Calculated properties

r²SCAN gives Hf2GaC (R3m) a unit-cell volume (hexagonal axes, Z = 3) of 195.1 Å³ and a volume per atom of 16.26 Å³.

GGA-PBEsol gives CuZr2 (C2/m, no. 12) a unit-cell volume of 225.6 Å³ and a number of formula units Z of 4.

GGA-PBEsol gives Fe2PtAlC (P4/mmm, no. 123) a unit-cell volume of 57.88 Å³, a number of atoms in the cell of 5 and a volume per atom of 11.58 Å³.

r²SCAN predicts that HfZrCS (P-6m2, no. 187) has a unit-cell volume of 121.5 Å³ and a number of formula units Z of 2.

MACE-MPA-0+D3(BJ) (machine-learned potential) gives ZrTiSe4 (P21/m) a unit-cell volume of 256.1 Å³ and a number of atoms in the cell of 12.

r²SCAN gives Ru2CoSn (F-43m) (remark: doubtful) a unit-cell volume (Z = 4) of 239.9 Å³ and a volume per atom of 15.00 Å³.

LDA predicts that CdZn4S2Se3 (R3m, no. 160) has a unit-cell volume (hexagonal axes) of 645.4 Å³ and a number of formula units Z of 3.

HSE06 predicts that Fe6Sn3Si2Ge (Immm, no. 71) has a unit-cell volume (Z = 2) of 302.6 Å³.

r2SCAN+U+rVV10 predicts that NaFe(CO3)(SeO3) (R3) has a unit-cell volume (hexagonal axes) of 342.3 Å³, a number of atoms in the cell of 30 and a volume per atom of 11.41 Å³.

r²SCAN gives BaAgSeF (P4/nmm, no. 129) a unit-cell volume (8 atoms) of 179.8 Å³ and a volume per atom of 22.48 Å³.

GGA-PBE gives rock-salt BaSe (Fm-3m) a unit-cell volume (Z = 4) of 297.9 Å³.

r2SCAN+D4 predicts that HfONH (Pnma, no. 62) has a unit-cell volume of 146.9 Å³, a number of formula units Z of 4 and a volume per atom of 9.180 Å³.

GGA-PBE gives GaAlGeO5 (Pc, no. 7) a unit-cell volume of 392.1 Å³ and a number of formula units Z of 4.

HSE06 predicts that LaTiTaO6 (P312, no. 149) has a unit-cell volume of 121.2 Å³ and a number of atoms in the cell of 9.

r2SCAN+rVV10 predicts that NaTaSe2 (P6_3/mmc, no. 194) has a unit-cell volume of 159.1 Å³ and a number of formula units Z of 2.

PET-OMat-S (machine-learned potential) predicts that BaZrAu4Al4 (P4mm) has a unit-cell volume (Z = 1) of 207.9 Å³.

GGA-PBEsol gives Zr3Nb3SnSb (R3, no. 146) a unit-cell volume (hexagonal axes, 24 atoms) of 473.3 Å³ and a volume per atom of 19.72 Å³.

vdW-DF-cx predicts that Pt4Cd3Al (I4/mmm, no. 139) has a unit-cell volume of 260.1 Å³ and a number of formula units Z of 2.

r2SCAN+rVV10 predicts that Ru(NH3)4(HSO3)2 (P2_1/c, no. 14) has a unit-cell volume (54 atoms) of 440.1 Å³.

MS-B86bl predicts that CaIn2Te4 (I422) has a unit-cell volume (14 atoms) of 489.6 Å³ and a volume per atom of 34.97 Å³.

PET-OMat-S (machine-learned potential) predicts that Zr4RuSi4 (C2/m, no. 12) has a unit-cell volume (Z = 2) of 310.8 Å³ and a volume per atom of 17.27 Å³.

r2SCAN+rVV10 gives LiZnGaP2 (P-4m2, no. 115) a unit-cell volume of 85.95 Å³ and a number of atoms in the cell of 5.

r²SCAN predicts that NdRh6Ge4 (P-6m2, no. 187) has a unit-cell volume (Z = 1) of 171.7 Å³ and a volume per atom of 15.61 Å³.

r²SCAN gives Ir2CoNi (I-4m2, no. 119) a unit-cell volume (Z = 2) of 98.23 Å³.

GGA-PBE gives SnGe9 (Cm, no. 8) a unit-cell volume of 501.8 Å³ and a number of formula units Z of 2.

r2SCAN+D3(BJ) predicts that Al2BP3 (Imm2, no. 44) has a unit-cell volume (Z = 2) of 205.5 Å³.

r²SCAN gives BaCaMo2O8 (I-4m2, no. 119) a unit-cell volume of 410.9 Å³, a number of formula units Z of 2 and a volume per atom of 17.12 Å³.

rSCAN gives InGa2Al3P6 (P3m1) a unit-cell volume (12 atoms) of 255.7 Å³ and a volume per atom of 21.31 Å³.

r²SCAN predicts that SrCo2F6 (Cm, no. 8) has a unit-cell volume of 249.7 Å³ and a number of atoms in the cell of 18.

HSE06 gives Ca3Ag2Ga (P4/mmm, no. 123) a unit-cell volume (6 atoms) of 155.2 Å³ and a volume per atom of 25.87 Å³.

MACE-MPA-0 (machine-learned potential) predicts that VIr4Si5 (P3m1, no. 156) has a unit-cell volume of 157.5 Å³, a number of atoms in the cell of 10 and a volume per atom of 15.75 Å³.

LDA predicts that MgSc2SiN4 (I-42m, no. 121) has a unit-cell volume (16 atoms) of 194.8 Å³.